First-principles data

LDA run on boron nitride (P-6m2, no. 187) finished: unit cell volume = 34.00 Å³, number of formula units Z = 2
HSE06 run on Au2CuAl3 (P-3m1) finished: unit cell volume (6 atoms) = 93.03 Å³
PBE run on HfTiSr2O6 (Amm2, no. 38) finished: unit cell volume (20 atoms) = 268.4 Å³
PET-OMAD-S (machine-learned potential) run on β-gallium sesquiselenide (Cc, no. 9) finished: unit cell volume = 486.5 Å³, number of formula units Z = 4
LDA run on A15 V3As (Pm-3n, no. 223) finished: unit cell volume = 99.74 Å³, number of formula units Z = 2
r2SCAN run on Be3Ti7N9 (P3m1) finished: unit cell volume = 167.8 Å³, number of formula units Z = 1
r2SCAN run on potassium hexabromostannate(IV) (P21/c, no. 14) finished: unit cell volume = 606.9 Å³, number of formula units Z = 2
PBEsol run on AlTa5SiC3 (R3m, no. 160) finished: unit cell volume (hexagonal axes, 30 atoms) = 397.1 Å³
PBEsol run on PdTcO4 (P21/c, no. 14) finished: unit cell volume = 130.3 Å³, number of formula units Z = 2
r2SCAN run on GaGeO3 (P-31m, no. 162) finished: unit cell volume (Z = 2) = 124.3 Å³, volume per atom = 12.43 Å³
MACE-MPA-0 (machine-learned potential) run on MgBa2B2O6 (R-3m, no. 166) finished: unit cell volume (hexagonal axes) = 431.5 Å³, number of atoms in the cell = 33
r2SCAN run on GaZnAu2Ba (I-4m2, no. 119) finished: unit cell volume (Z = 2) = 230.1 Å³
rVV10 run on diarsenic tritelluride (C2/m, no. 12) finished: unit cell volume = 296.8 Å³, number of formula units Z = 2, volume per atom = 29.68 Å³
r2SCAN run on HfCuF2 (I4/mmm, no. 139) finished: unit cell volume (Z = 4) = 247.8 Å³, volume per atom = 15.49 Å³
PBEsol run on Hf3Au2CuAl3 (P-62m) finished: unit cell volume (9 atoms) = 155.5 Å³, volume per atom = 17.27 Å³
MACE-MPA-0 (machine-learned potential) run on FeCrTa2 (Fm-3m, no. 225) finished: unit cell volume (Z = 4) = 232.5 Å³